DFT results

When Ti$_{4}$TaMo (space group C2/m) is calculated with r²SCAN, the V$_{zz}$ at the Ta nucleus is 11.8 ×10²¹ V/m², the electric field gradient asymmetry η at the tantalum nucleus is 0.33, the Ta quadrupolar coupling magnitude is 906 MHz, the position of the highest-frequency peak in the tantalum NQR spectrum is 192 MHz, the V$_{zz}$ at the Mo nucleus is 6.15 ×10²¹ V/m² and the electric field gradient asymmetry η at the molybdenum nucleus is 0.65.